| Formula | Symmetry | System | Functional | Remark | Result |
|---|---|---|---|---|---|
| CsY8Zr2Co2Ni6Bi8Te4 | Pm | - | r2SCAN+rVV10 | - | rigidity modulus 26 GPa; Young's modulus (Y) 66 GPa |
| a-Si–La–O–N (19.2 at.% Si, 17.7 at.% La, 59.3 at.% O and 3.8 at.% N) | - | - | a learned potential | - | dens. 4.518 g cm⁻³; atomic density (N) 67.974 atoms/nm³; mean cation co-ordination number 5.558 |
| BaNp2S4 | Cmcm | - | r2SCAN+rVV10 | - | Ba 5p PDOS per atom integrated over occupied states 6.0; DOS-weighted average of E − E_F over occupied Ba 5p states -13.47 eV; Np 6d PDOS per atom integrated over occupied states 2.0; Np 5f PDOS per atom integrated over occupied states 4.2; DOS-weighted average of E − E_F over occupied Np 5f states -0.75 eV; S 3p PDOS per atom integrated over occupied states 4.7 |
| triclinic Cl5H2In | P1 | - | PBEsol+D3(BJ) | doubtful: it includes the strain energy of another functional's geometry | E_form -0.8 eV/atom |
| rhombohedral CsCuF6 (cesium copper fluoride) | R-3m | - | r2SCAN meta-GGA | - | energy above hull (E_hull) 35 meV atom⁻¹; E_coh 2.87 eV/atom; crystallographic density D_x 3.81 g cm⁻³ |
| orthorhombic Sr-Zn-In compound Sr3Zn8In3 | Immm | - | r2SCAN meta-GGA | metallic, and in good metals electrons carry most of the heat | K/G 1.83; speed of longitudinal sound waves 3.77 km s⁻¹; shear-wave speed c_s 2.12 km s⁻¹; mean sound speed 2.36 km s⁻¹; Debye temperature T_D 251 K; minimum lattice thermal conductivity κ_min 0.57 W m⁻¹ K⁻¹ |
| hexagonal Cs3O (cesium oxide) | P63/mcm | - | r2SCAN+rVV10 | - | E_coh 2.21 eV/atom; crystallographic density D_x 2.83 g cm⁻³ |
| monoclinic Sc2V4O9 (scandium vanadium oxide) | P2/c | - | r2SCAN+U | - | energy above hull (E_hull) 36 meV atom⁻¹; crystallographic density D_x 4.54 g cm⁻³ |
| Rb2TlBi | P21/m | at 300 K | r2SCAN+rVV10 | - | median mean free path of heat carriers 18 nm; median group velocity of heat-carrying phonons 1.1 km s⁻¹; median relaxation time τ of the heat carriers 14 ps |
| monoclinic O2SScY | P21/m | - | r2SCAN shifted to the HSE06 gap | - | refractive index n at 11° from [100] (λ = 589 nm) 2.17; n (E ∥ b, λ = 589 nm) 2.19; refractive index n for 589 nm light polarised at 12° to the c axis 2.30 |
| orthorhombic ordered Ta0.5Nb0.5W | Pmmm | - | SG4 | - | E_form -0.1 eV/atom |
| tetragonal Sr-Li-Bi compound SrLiBi | I41md | - | HSE06 hybrid DFT | - | E_form -0.9 eV/atom |
| a-Al2O3 | - | O vacancy defect (Vac_O) | HSE06 hybrid DFT | this method missed its lab check; a learned potential made the glass | standard deviation over sites of the vertical charge transition level above the VBM, charge +1 to +2 0.67 eV; standard deviation over sites of the vertical charge transition level above the VBM, charge +1 to 0 0.41 eV; standard deviation over sites of the vertical charge transition level above the VBM, charge 0 to +1 0.54 eV; standard deviation over sites of the vertical charge transition level above the VBM, charge -1 to 0 0.38 eV; standard deviation over sites of the vertical charge transition level above the VBM, charge -2 to -1 0.74 eV |
| BaAg5 | P6/mmm | (10-11) surface, ending in half a plane of Ag over Ag and BaAg2 | r2SCAN meta-GGA | - | out-of-plane displacement of outer silver atoms (positive away from the slab centre) -0.20 Å |
| rhombohedral Ge2La2S | R-3m | - | DFT-LDA | - | E_form -1.4 eV/atom |
| monoclinic Ag2NiMnO4 (silver nickel manganese oxide) | P2/m | - | r2SCAN+U | without scattering by spins | κ_ph,a (300 K, r2SCAN+U BTE) 16.41 W m⁻¹ K⁻¹; b-axis κ_L at 300 K from the phonon BTE with r2SCAN+U 24.68 W m⁻¹ K⁻¹; phonon thermal conductivity in the c direction at 300 K from the BTE with r2SCAN+U force constants 26.40 W m⁻¹ K⁻¹; maximum directional κ_L at 300 K from the r2SCAN+U phonon Boltzmann transport equation 27.31 W m⁻¹ K⁻¹; orientation-averaged κ_ph at 300 K with all elements monoisotopic (Boltzmann transport, r2SCAN with a Hubbard U correction) 23.30 W m⁻¹ K⁻¹ |